Computed values

1T-titanium diselenide (space group No. 164) was studied in DFT (LDA), where its volume of the conventional unit cell (3 atoms) equals 60.30 Å³.
Cr₁₂CoRu₃ (space group No. 202) was studied in DFT-r2SCAN, where its unit cell volume (Z = 4) equals 754.1 Å³.
Ti3Cu (space group P4/mmm) was studied in DFT-r2SCAN, where its unit cell volume (Z = 1) equals 62.72 Å³.
Within DFT (LDA), CuHg₂GaTe₃S (space group No. 8) is found to have a cell volume V (Z = 2) of 440.5 Å³.
SrPt(CN)2 (space group R-3m) was studied in DFT-r2SCAN, where its cell volume (hexagonal axes) equals 375.7 Å³ and its number of atoms in the cell equals 18.
Within r2SCAN+rVV10+SOC, Pt₃MoSe₂Te₆ (space group No. 156) is found to have a cell volume (12 atoms) of 297.3 Å³.
Ga₃AlNP₃ (space group No. 8) was studied in DFT-PBEsol, where its volume of the unit cell equals 287.4 Å³, its number of atoms in the cell equals 16 and its volume per atom equals 17.96 Å³.
Within DFT-r2SCAN, Zn₂GeSe₄ (space group No. 82) is found to have a unit cell volume of 334.6 Å³ and a number of formula units Z of 2.